| formula | symmetry | method | result |
|---|---|---|---|
| Rh5Ir6Zn | Immm | DFT-r2SCAN | ħω_p (intraband, unscreened) 4.36 eV; minimum unscreened plasma energy over polarizations 3.65 eV; localised surface plasmon Q factor (−ε1/ε2) for 633 nm light 0.85; solar absorptance at zero transmittance 20 %; luminous transmittance T_lum for a 10 nm thin film 10 %; bandwidth of hyperbolic dispersion 0.00 eV |
| cubic PdPtAgSb (palladium platinum silver antimonide) | F-43m | DFT-r2SCAN | ħω_p (intraband, unscreened) 6.07 eV; lowest plasmon frequency 11.81 eV; solar absorptance at zero transmittance 37 %; luminous transmittance T_lum for a 10 nm thin film 31 %; interband ε2 averaged over 800–2500 nm 35 |
| tetragonal YCo₂B₂ (yttrium cobalt boride) | I4/mmm | DFT-r2SCAN | ħω_p (intraband, unscreened) 4.33 eV; minimum unscreened plasma energy over polarizations 3.92 eV; lowest plasmon frequency 14.41 eV; solar absorptance at zero transmittance 48 %; luminous transmittance T_lum for a 10 nm thin film 32 %; bandwidth of hyperbolic dispersion 0.00 eV |
| orthorhombic intermetallic Sc₂Mg₃Al₂ | Cmmm | DFT-r2SCAN | ħω_p (intraband, unscreened) 3.32 eV; minimum unscreened plasma energy over polarizations 2.59 eV; lowest plasmon frequency 13.27 eV; localised surface plasmon Q factor (−ε1/ε2) for 633 nm light 0.56; solar absorptance at zero transmittance 32 %; luminous transmittance T_lum for a 10 nm thin film 23 % |
| orthorhombic intermetallic MgTaPt₂ | Pmm2 | DFT-r2SCAN | ħω_p (intraband, unscreened) 5.45 eV; minimum unscreened plasma energy over polarizations 4.89 eV; lowest plasmon frequency 14.56 eV; localised surface plasmon Q factor (−ε1/ε2) for 633 nm light 0.23; solar absorptance at zero transmittance 40 %; luminous transmittance T_lum for a 10 nm thin film 28 % |
| Sr2Pt4Zn3Sn | P-4m2 | DFT-r2SCAN | ħω_p (intraband, unscreened) 4.41 eV; minimum unscreened plasma energy over polarizations 3.24 eV; lowest plasmon frequency 11.45 eV; localised surface plasmon Q factor (−ε1/ε2) for 633 nm light 0.59; solar absorptance at zero transmittance 34 %; luminous transmittance T_lum for a 10 nm thin film 32 % |
| rhombohedral intermetallic Ni₃Rh₂ | R-3m | DFT-r2SCAN | ħω_p (intraband, unscreened) 6.82 eV; minimum unscreened plasma energy over polarizations 5.70 eV; localised surface plasmon Q factor (−ε1/ε2) for 633 nm light 0.69; solar absorptance at zero transmittance 23 %; luminous transmittance T_lum for a 10 nm thin film 14 %; bandwidth of hyperbolic dispersion 0.00 eV |
| orthorhombic Sr₂Pt₃Si₅ (strontium platinum silicide) | Ibam | DFT-r2SCAN | ħω_p (intraband, unscreened) 3.40 eV; minimum unscreened plasma energy over polarizations 2.90 eV; lowest plasmon frequency 16.48 eV; localised surface plasmon Q factor (−ε1/ε2) for 633 nm light 0.11; solar absorptance at zero transmittance 43 %; luminous transmittance T_lum for a 10 nm thin film 35 % |
| NdNi2P2 | I4/mmm | DFT-r2SCAN | ħω_p (intraband, unscreened) 4.45 eV; minimum unscreened plasma energy over polarizations 4.21 eV; lowest plasmon frequency 17.46 eV; solar absorptance at zero transmittance 47 %; luminous transmittance T_lum for a 10 nm thin film 31 %; bandwidth of hyperbolic dispersion 0.00 eV |
| half-Heusler MnPdSb | - | DFT-r2SCAN | ħω_p (intraband, unscreened) 5.58 eV; lowest plasmon frequency 14.40 eV; solar absorptance at zero transmittance 48 %; luminous transmittance T_lum for a 10 nm thin film 47 %; interband ε2 averaged over 800–2500 nm 10 |
| V5W4Zn | P4/mmm | DFT-r2SCAN | ħω_p (intraband, unscreened) 4.47 eV; minimum unscreened plasma energy over polarizations 2.37 eV; lowest plasmon frequency 23.00 eV; localised surface plasmon Q factor (−ε1/ε2) for 633 nm light 0.12; solar absorptance at zero transmittance 37 %; luminous transmittance T_lum for a 10 nm thin film 20 % |
| Ag4Sn2Te5 | R-3m | r²SCAN+rVV10 | ħω_p (intraband, unscreened) 2.50 eV; minimum unscreened plasma energy over polarizations 1.58 eV; lowest plasmon frequency 13.44 eV; solar absorptance at zero transmittance 51 %; luminous transmittance T_lum for a 10 nm thin film 21 %; bandwidth of hyperbolic dispersion 0.00 eV |
| LaCoCuGe2 | I-4m2 | DFT-r2SCAN | ħω_p (intraband, unscreened) 4.55 eV; minimum unscreened plasma energy over polarizations 4.33 eV; lowest plasmon frequency 14.83 eV; solar absorptance at zero transmittance 47 %; luminous transmittance T_lum for a 10 nm thin film 30 %; bandwidth of hyperbolic dispersion 0.00 eV |
| tetragonal Ba₂IrInN (barium iridium indium nitride) | P4/mmm | r²SCAN+rVV10 | ħω_p (intraband, unscreened) 3.59 eV; minimum unscreened plasma energy over polarizations 2.90 eV; lowest plasmon frequency 10.36 eV; localised surface plasmon Q factor (−ε1/ε2) for 633 nm light 1.1; solar absorptance at zero transmittance 39 %; luminous transmittance T_lum for a 10 nm thin film 51 % |
| tetragonal intermetallic MgNiCu₄Zn₂ | P4/mmm | DFT-r2SCAN | ħω_p (intraband, unscreened) 7.12 eV; minimum unscreened plasma energy over polarizations 6.70 eV; lowest plasmon frequency 11.93 eV; localised surface plasmon Q factor (−ε1/ε2) for 633 nm light 0.86; solar absorptance at zero transmittance 26 %; luminous transmittance T_lum for a 10 nm thin film 30 % |
| monoclinic Ba₃Au₂P₄ (barium gold phosphide) | C2/m | r²SCAN+rVV10 | ħω_p (intraband, unscreened) 2.59 eV; minimum unscreened plasma energy over polarizations 1.28 eV; lowest plasmon frequency 11.99 eV; solar absorptance at zero transmittance 59 %; luminous transmittance T_lum for a 10 nm thin film 37 %; bandwidth of hyperbolic dispersion 0.00 eV |
| tetragonal CaY₄Te₅ (calcium yttrium telluride) | I4/m | r²SCAN+rVV10 | ħω_p (intraband, unscreened) 4.63 eV; minimum unscreened plasma energy over polarizations 4.31 eV; lowest plasmon frequency 1.97 eV; width of the transparency window above the plasmon 0.00 eV; localised surface plasmon Q factor (−ε1/ε2) for 633 nm light 0.22; solar absorptance at zero transmittance 48 % |
| tetragonal intermetallic CoNiPd₂ | P4/mmm | DFT-r2SCAN | ħω_p (intraband, unscreened) 6.55 eV; minimum unscreened plasma energy over polarizations 6.27 eV; localised surface plasmon Q factor (−ε1/ε2) for 633 nm light 0.57; solar absorptance at zero transmittance 30 %; luminous transmittance T_lum for a 10 nm thin film 20 %; bandwidth of hyperbolic dispersion 0.00 eV |
| hexagonal YPd₃AuB (yttrium palladium gold boride) | P6/mmm | DFT-r2SCAN | ħω_p (intraband, unscreened) 4.54 eV; minimum unscreened plasma energy over polarizations 3.89 eV; lowest plasmon frequency 7.05 eV; localised surface plasmon Q factor (−ε1/ε2) for 633 nm light 0.62; solar absorptance at zero transmittance 39 %; luminous transmittance T_lum for a 10 nm thin film 33 % |
| tetragonal intermetallic YAg₄ | I4/m | DFT-r2SCAN | ħω_p (intraband, unscreened) 4.53 eV; minimum unscreened plasma energy over polarizations 4.43 eV; lowest plasmon frequency 9.81 eV; localised surface plasmon Q factor (−ε1/ε2) for 633 nm light 0.42; solar absorptance at zero transmittance 39 %; luminous transmittance T_lum for a 10 nm thin film 27 % |
| orthorhombic intermetallic Sc₂NiPt₃ | Cmmm | DFT-r2SCAN | ħω_p (intraband, unscreened) 4.26 eV; minimum unscreened plasma energy over polarizations 3.72 eV; lowest plasmon frequency 12.21 eV; solar absorptance at zero transmittance 43 %; luminous transmittance T_lum for a 10 nm thin film 17 %; bandwidth of hyperbolic dispersion 0.00 eV |
| tetragonal Ca₂Pt₄CuAs₃ (calcium platinum copper arsenide) | P-4m2 | DFT-r2SCAN | ħω_p (intraband, unscreened) 4.24 eV; minimum unscreened plasma energy over polarizations 3.48 eV; lowest plasmon frequency 14.37 eV; solar absorptance at zero transmittance 48 %; luminous transmittance T_lum for a 10 nm thin film 34 %; bandwidth of hyperbolic dispersion 0.00 eV |
| cubic intermetallic MgVFe₄ | F-43m | DFT-r2SCAN | ħω_p (intraband, unscreened) 3.92 eV; lowest plasmon frequency 11.87 eV; localised surface plasmon Q factor (−ε1/ε2) for 633 nm light 0.13; solar absorptance at zero transmittance 37 %; luminous transmittance T_lum for a 10 nm thin film 20 %; interband ε2 averaged over 800–2500 nm 52 |
| rhombohedral intermetallic Ca₂IrCu₃ | R-3m | DFT-r2SCAN | ħω_p (intraband, unscreened) 3.81 eV; minimum unscreened plasma energy over polarizations 3.65 eV; lowest plasmon frequency 6.62 eV; localised surface plasmon Q factor (−ε1/ε2) for 633 nm light 0.16; solar absorptance at zero transmittance 40 %; luminous transmittance T_lum for a 10 nm thin film 22 % |